LuO (P63/mmc), on the lattice of ScO
functional: r2SCAN meta-GGA
ρ × λ parallel to the c axis: 5.996 10⁻¹⁶ Ω m²

Hf$_{2}$Y (R$\bar{3}$m)
functional: r2SCAN meta-GGA
ρ × λ parallel to the c axis: 19.29 10⁻¹⁶ Ω m²

HfW2C3 (P-3m1), on the lattice of HfNb2C3
functional: DFT (PBEsol)
ρ × λ parallel to the c axis: 9.461 10⁻¹⁶ Ω m²

ZrSe (P63/mmc)
functional: DFT (PBEsol)
ρ × λ parallel to the c axis: 22.33 10⁻¹⁶ Ω m²

NiLiP (P4/nmm), with the lattice vectors of RhNiP
functional: r2SCAN meta-GGA
ρ × λ parallel to the c axis: 11.34 10⁻¹⁶ Ω m²